{"compound": "VTeS", "space_group": "#12", "method": "r2SCAN+rVV10", "plasma frequency [eV]": 2.35, "rms Fermi velocity [×10⁵ m/s]": 3.52, "resistivity times mean free path [×10⁻¹⁶ Ω m²]": 40.4, "lowest plasma frequency [eV]": 0.74, "highest plasma frequency [eV]": 3.65, "resistivity times mean free path along best axis [×10⁻¹⁶ Ω m²]": 20.7}
{"compound": "Y2TaC2", "space_group": "C2/c", "method": "r2SCAN", "states at the Fermi level [per eV per atom]": 0.39}
{"compound": "Sr4Bi2O", "space_group": "#11", "method": "HSE06 + SOC", "undoped Seebeck coefficient with scattering by density of states (300 K) [μV/K]": -247, "undoped Seebeck coefficient with scattering by density of states (600 K) [μV/K]": -140, "undoped Seebeck coefficient with scattering by density of states (900 K) [μV/K]": -100}
{"compound": "Cu5Sn", "space_group": "#12", "method": "r2SCAN", "states at the Fermi level per eV per atom of its element (Cu 3d)": 0.094, "states at the Fermi level per eV per atom of its element (Sn 5s)": 0.068, "states at the Fermi level per eV per atom of its element (Sn 5p)": 0.49}
{"compound": "PbCu2TeSe2", "space_group": "#36", "method": "HSE06", "calculated band gap [eV]": 0.00}
{"compound": "Gd4FeO4Se4", "space_group": "#12", "method": "r2SCAN", "electrons per atom (filled shells, O 2p)": 4.9, "band centre from the Fermi level (filled shells, O 2p) [eV]": -3.77, "electrons per atom (filled shells, Se 4p)": 4.6, "band centre from the Fermi level (filled shells, Se 4p) [eV]": -2.01}
{"compound": "BaZnSbF", "space_group": "#129", "system": "holes in the valence band", "method": "r2SCAN + SOC", "remark": "The undoped crystal's own electrons and holes change the coefficient by 10 μV/K or more up to 10²⁰ per cm³ at 300 K, up to 10²⁰ at 600 K and up to 10²¹ at 900 K, and the second set's often at heavier doping and lower temperature too. Those values, of which some even have their sign reversed, hang on the overlap, and on giving electrons and holes the same relaxation time. r2SCAN can close a real gap", "highest power factor over relaxation time (600 K) [×10¹⁰ W/(m K² s)]": 9.5, "highest power factor over relaxation time (900 K) [×10¹⁰ W/(m K² s)]": 18}
{"compound": "Sc5Co4Ge", "space_group": "#123", "system": "in the unit cell of Sc5Co4Sn", "method": "HSE03", "remark": "doubtful: it relaxed to a cell whose proportions differ from the given one's by over 8%", "calculated band gap [eV]": 0.00}
{"compound": "Cu2HgSnSe3S", "space_group": "#8", "method": "r2SCAN", "elastic constant (C44) [GPa]": 30.7, "elastic constant (C55) [GPa]": 30.0, "elastic constant (C66) [GPa]": 13.6, "elastic constant (C15) [GPa]": -0.6, "elastic constant (C25) [GPa]": 0.5, "elastic constant (C35) [GPa]": -0.3}
{"compound": "CsMgRhF6", "space_group": "#74", "method": "HSE06", "calculated band gap [eV]": 3.65}
{"compound": "Ti3PdN", "space_group": "#74", "method": "r2SCAN", "reflectance (450 nm) [%]": 48, "reflectance (550 nm) [%]": 49, "reflectance (633 nm) [%]": 52, "reflectance (650 nm) [%]": 52}
{"compound": "Zn5TeSe4", "space_group": "#160", "system": "(11-20) surface, Zn5TeSe4 termination above Zn5TeSe4, from the bulk band edges", "method": "r2SCAN", "surface ionization energy [eV]": 5.12}
{"compound": "melt-quenched amorphous Si0.73Ba0.17Ge0.1O1.83", "method": "r2SCAN+rVV10", "remark": "a learned potential made the glass", "electronic dielectric constant": 2.41, "static dielectric constant": 6.80}
{"compound": "Cu3GeS4", "space_group": "Pmn21", "method": "r2SCAN", "absorption of a small sphere in water (400 to 700 nm) [μm²/μm³]": 5.4, "absorption of a small sphere in water (700 to 1350 nm) [μm²/μm³]": 14}
{"compound": "melt-quenched amorphous Ge0.11Te0.23Se0.66", "method": "r2SCAN+rVV10", "remark": "a learned potential made the glass; its conductivities tend to be high", "Cahill-Pohl minimum thermal conductivity at 300 K [W/(m K)]": 0.24, "Cahill-Pohl minimum thermal conductivity at high temperature [W/(m K)]": 0.24, "longitudinal speed of sound [km/s]": 2.07, "transverse speed of sound [km/s]": 1.13}
{"compound": "CdHg3Te4", "space_group": "#121", "method": "BEEF-vdW", "lowest optical phonon at the zone centre (negative if imaginary) [cm⁻¹]": 14.74}